{"compound": "SrAgZn", "space_group": "No. 12", "method": "DFT-r2SCAN", "interband ε_2 at 0.5 eV": 85, "interband ε_2 at 0.75 eV": 39, "interband ε_2 at 1 eV": 24, "interband ε_2 at 1.25 eV": 20, "interband ε_2 at 1.5 eV": 19, "interband ε_2 at 2 eV": 16}
{"compound": "La₂NiCu₃Ga₄", "space_group": "No. 115", "method": "DFT-r2SCAN", "interband ε_2 at 3 eV": 7.8, "interband ε_2 at 5 eV": 7.9}
{"compound": "Rh₂ZrGe", "space_group": "No. 63", "method": "DFT-r2SCAN", "interband ε_2 at 0.5 eV": 30, "interband ε_2 at 0.75 eV": 26, "interband ε_2 at 1 eV": 24, "interband ε_2 at 1.25 eV": 25, "interband ε_2 at 1.5 eV": 24, "interband ε_2 at 2 eV": 19}
{"compound": "Ti₃Rh₄Cu", "space_group": "No. 166", "method": "DFT-r2SCAN", "interband ε_2 at 0.5 eV": 51, "interband ε_2 at 0.75 eV": 38, "interband ε_2 at 1 eV": 36, "interband ε_2 at 1.25 eV": 28, "interband ε_2 at 1.5 eV": 24, "interband ε_2 at 2 eV": 21}
{"compound": "YNi₅Sn₂", "space_group": "No. 71", "method": "DFT-r2SCAN", "interband ε_2 at 0.5 eV": 93, "interband ε_2 at 0.75 eV": 66, "interband ε_2 at 1 eV": 41, "interband ε_2 at 1.25 eV": 29, "interband ε_2 at 1.5 eV": 21, "interband ε_2 at 2 eV": 12}
{"compound": "Ti₃NbIn₂C₂", "space_group": "No. 156", "method": "DFT-r2SCAN", "interband ε_2 at 0.5 eV": 40, "interband ε_2 at 0.75 eV": 43, "interband ε_2 at 1 eV": 33, "interband ε_2 at 1.25 eV": 24, "interband ε_2 at 1.5 eV": 24, "interband ε_2 at 2 eV": 20}
{"compound": "GeIrS₄", "space_group": "No. 12", "method": "r2SCAN+rVV10", "interband ε_2 at 0.5 eV": 18, "interband ε_2 at 0.75 eV": 10, "interband ε_2 at 1 eV": 6.5, "interband ε_2 at 1.25 eV": 3.1, "interband ε_2 at 1.5 eV": 1.7, "interband ε_2 at 2 eV": 1.3}
{"compound": "La2Ga2Sn", "space_group": "P4/mbm", "method": "DFT-r2SCAN", "interband ε_2 at 3 eV": 15, "interband ε_2 at 5 eV": 7.4}
{"compound": "Zr₃Si", "space_group": "No. 62", "method": "DFT-r2SCAN", "interband ε_2 at 3 eV": 14, "interband ε_2 at 5 eV": 8.9}
{"compound": "LaAu₃Ga₄", "space_group": "No. 123", "method": "DFT-r2SCAN", "interband ε_2 at 0.5 eV": 74, "interband ε_2 at 0.75 eV": 43, "interband ε_2 at 1 eV": 28, "interband ε_2 at 1.25 eV": 25, "interband ε_2 at 1.5 eV": 18, "interband ε_2 at 2 eV": 20}
{"compound": "MgHfCuIn", "space_group": "P4mm", "method": "DFT-r2SCAN", "interband ε_2 at 3 eV": 23, "interband ε_2 at 5 eV": 5.9}
{"compound": "CaYRh2", "space_group": "P4/mmm", "method": "DFT-r2SCAN", "interband ε_2 at 0.5 eV": 28, "interband ε_2 at 0.75 eV": 30, "interband ε_2 at 1 eV": 33, "interband ε_2 at 1.25 eV": 20, "interband ε_2 at 1.5 eV": 13, "interband ε_2 at 2 eV": 9.1}
{"compound": "GaAlBi", "space_group": "No. 2", "method": "DFT-r2SCAN", "interband ε_2 at 0.5 eV": 90, "interband ε_2 at 0.75 eV": 73, "interband ε_2 at 1 eV": 69, "interband ε_2 at 1.25 eV": 52, "interband ε_2 at 1.5 eV": 46, "interband ε_2 at 2 eV": 32}
{"compound": "Zr₂Rh₃Si", "space_group": "No. 166", "method": "DFT-r2SCAN", "interband ε_2 at 0.5 eV": 50, "interband ε_2 at 0.75 eV": 39, "interband ε_2 at 1 eV": 42, "interband ε_2 at 1.25 eV": 37, "interband ε_2 at 1.5 eV": 34, "interband ε_2 at 2 eV": 29}
{"compound": "Fe₂CoRh", "space_group": "No. 123", "method": "DFT-r2SCAN", "interband ε_2 at 0.5 eV": 31, "interband ε_2 at 0.75 eV": 21, "interband ε_2 at 1 eV": 17, "interband ε_2 at 1.25 eV": 19, "interband ε_2 at 1.5 eV": 30, "interband ε_2 at 2 eV": 21}
{"compound": "Li₂RhPtCd₂In₂", "space_group": "No. 115", "method": "DFT-r2SCAN", "interband ε_2 at 0.5 eV": 42, "interband ε_2 at 0.75 eV": 21, "interband ε_2 at 1 eV": 16, "interband ε_2 at 1.25 eV": 9.2, "interband ε_2 at 1.5 eV": 5.4, "interband ε_2 at 2 eV": 6.2}